DFT results

ordered Sr₀.₅Ca₀.₅MoO₄ (I4̄, tetragonal), 1 + 1 superlattice by BLYP → calculated VBM–CBM gap 3.6 eV
2H-molybdenum(IV) sulfide (P6₃/mmc, hexagonal), oxygen-vacancy pair (O_{S}–V_{Mo}) by DFT-HSE06 → E_bind for p-type limit, E_F = E_v (positive = bound) 0.49 eV, E_bind for E_F = E_v + E_g/2 (positive = bound) 0.49 eV, E_bind for neutral defects (positive = bound) 0.49 eV
Cu2InGaTe4 (I-4), (101) surface, ending in Te over Ga, from the bulk band edges by DFT-HSE06 → surface electron affinity 4.0 eV
RbAuBr₃ (C2/m, monoclinic) by r2SCAN+rVV10 shifted to the HSE06 gap → calculated E_onset − E_g 0.09 eV, direct absorption coefficient at 589 nm 34 per μm, ideal solar cell efficiency η (thickness L = 0.5 μm, direct absorption) 23.3 %